| Compound | Symmetry | Functional | Highest vibration at Γ, without the longitudinal shift, in HSE06 [cm⁻¹] | Strength of the strongest infrared line in HSE06 [km/mol per formula unit] | Strength per volume of all the infrared lines in HSE06 [km/mol per Å³] | Share of the strongest infrared line in the strength of all, in HSE06 [%] | Frequency of the strongest infrared line in HSE06 [cm⁻¹] |
|---|---|---|---|---|---|---|---|
| tetragonal CaNdCoO₄ (calcium neodymium cobalt oxide) | I4mm, tetragonal | HSE06 hybrid DFT | 661 | 1900 | 76.04 | 31 | 661 |